Simulation summary

We ran r2SCAN+SOC on Al4NAs2Bi (space group I-4) and found that its volume of the conventional unit cell (16 atoms) is 329.8 Å³.
When NiRbCsCl4 (space group P21/m) is calculated with r2SCAN+U+rVV10, the conventional cell volume (14 atoms) is 422.7 Å³.
When NbWMoCo5 (space group Amm2) is calculated with DFT (PBEsol), the unit cell volume is 194.5 Å³ and the number of atoms in the cell is 16.
When rock-salt tantalum carbide (space group Fm-3m) is calculated with LAK, the cell volume (Z = 4) is 90.74 Å³ and the volume per atom is 11.34 Å³.
We ran r2SCAN+rVV10 on TaPtTe3 (space group P21/m) and found that its unit cell volume is 242.3 Å³, its number of formula units Z is 2 and its volume per atom is 24.23 Å³.
When Ba2LiNaF6 (space group P4/mbm) is calculated with DFT (r2SCAN), the unit cell volume is 278.4 Å³, the number of formula units Z is 2 and the volume per atom is 13.92 Å³.
When K3TeCl (space group Pnma) is calculated with r2SCAN+rVV10, the cell volume is 762.4 Å³ and the number of formula units Z is 4.
We ran PET-OMat-S (machine-learned potential) on Hf4Fe3Ir (space group P4/mmm) and found that its unit-cell volume is 128.1 Å³, its number of formula units Z is 1 and its volume per atom is 16.01 Å³.
We ran DFT (r2SCAN) on HfTi2SrO6 (space group P4/mmm) and found that its conventional cell volume (Z = 1) is 115.2 Å³ and its volume per atom is 11.52 Å³.
When Ni3Si4 (space group C2/m) is calculated with DFT (r2SCAN), the volume of the conventional unit cell is 174.9 Å³, the number of atoms in the cell is 14 and the volume per atom is 12.49 Å³.
We ran DFT (PBEsol) on InPtTi6 (space group Pm-3) and found that its volume of the unit cell (Z = 1) is 130.5 Å³.
When Al2HgTe4 (space group I-4) is calculated with DFT (PBEsol), the volume of the conventional unit cell is 443.5 Å³, the number of formula units Z is 2 and the volume per atom is 31.68 Å³.
We ran DFT (PBEsol) on zinc-blende aluminum arsenide (space group F-43m) and found that its unit cell volume is 183.4 Å³ and its number of atoms in the cell is 8.
When gallium arsenate (GaAsO4) (space group Cmmm) is calculated with DFT (r2SCAN), the unit-cell volume (Z = 2) is 114.4 Å³ and the volume per atom is 9.536 Å³.
When HgMgC4N4S4 (space group I-4) is calculated with r2SCAN+SOC, the unit cell volume is 571.6 Å³ and the number of formula units Z is 2.
We ran DFT (PBEsol) on SrPbRu2O6 (space group Amm2) and found that its unit-cell volume (Z = 2) is 240.0 Å³.
When Cu2KH3Se2O10 (space group C2/m) is calculated with r2SCAN+U, the volume of the conventional unit cell (36 atoms) is 409.7 Å³.
We ran TM on PtCsRbC2 (space group P3m1) and found that its cell volume (5 atoms) is 135.8 Å³ and its volume per atom is 27.17 Å³.
We ran DFT (PBEsol) on Co2Pd2GeSi3 (space group Pm) and found that its cell volume V (8 atoms) is 105.5 Å³.
When Sn3GeSi2N8 (space group Pm) is calculated with DFT (PBE), the volume of the conventional unit cell is 196.2 Å³ and the number of formula units Z is 1.
When RuCoLa3 (space group P21/m) is calculated with DFT (r2SCAN), the unit cell volume is 254.2 Å³ and the number of atoms in the cell is 10.
We ran DFT (PBEsol) on Sn2Hg2Ag4Se3STe4 (space group Cm) and found that its unit cell volume is 946.5 Å³ and its number of formula units Z is 2.
When hexagonal cadmium telluride is calculated with PET-MAD-S 1.6 (machine-learned potential), the cell volume is 140.9 Å³ and the number of formula units Z is 2.
We ran MACE-MPA-0 (machine-learned potential) on WGeSi (space group C2/m) and found that its volume of the unit cell is 172.2 Å³ and its number of atoms in the cell is 12.